[r2SCAN] Al18 Mg3 Mo2 (space group Fd-3m, #227): unit-cell volume (Z = 8) = 3089 Å³, volume per atom = 16.79 Å³
[PBEsol] Cu2 Mg1 Te4 Ti1 (space group I-42m, #121): unit-cell volume = 447.9 Å³, number of atoms in the cell = 16
[r2SCAN] CsGdTe2 (space group P63/mmc): unit-cell volume (Z = 2) = 323.9 Å³, volume per atom = 40.49 Å³
[PBE] Br3 I3 La1 Na1 Sn1 (space group P3, #143): unit-cell volume (9 atoms) = 362.3 Å³
[r2SCAN] Nd1 O6 Rb1 Ta2 (space group P4mm, #99): unit-cell volume = 1172 Å³, number of atoms in the cell = 70
[r2SCANh] Mg3 Ni1 O4 (space group Cm, #8): unit-cell volume = 188.0 Å³, number of formula units Z = 2
[MACE-MPA-0 (machine-learned potential)] Hg3ZnS4 (space group Cm): unit-cell volume = 403.1 Å³, number of formula units Z = 2, volume per atom = 25.19 Å³
[r2SCAN] Ga1 Pb1 Pt10 (space group Pmmm, #47): unit-cell volume = 189.6 Å³, number of formula units Z = 1
[PBEsol] Mn1 Ni1 Te2 (space group R-3m, #166): unit-cell volume (hexagonal axes, Z = 3) = 235.9 Å³
[r2SCAN] HfTaN2 (space group P63/mmc): unit-cell volume (8 atoms) = 88.40 Å³
[r2SCAN+rVV10] Cl6 In1 Na1 Sr2 (space group R3, #146): unit-cell volume (hexagonal axes) = 920.1 Å³, number of formula units Z = 3
[r2SCAN] Fe2 Ni1 Pd1 (space group I4/mmm, #139): unit-cell volume (Z = 2) = 99.76 Å³
[PBE] Al1 Tl2 (space group I4/mmm, #139): unit-cell volume (Z = 2) = 161.1 Å³, volume per atom = 26.85 Å³
[r2SCAN] Ca2 Cd1 O6 Te1 (space group P21/c, #14): unit-cell volume = 255.8 Å³, number of atoms in the cell = 20
[PBEsol] Ag12 Au1 In3 (space group P4/mmm, #123): unit-cell volume (16 atoms) = 279.4 Å³
[GFN1-xTB (tight binding)] Si5 Sn3 (space group P-43m, #215): unit-cell volume (8 atoms) = 204.6 Å³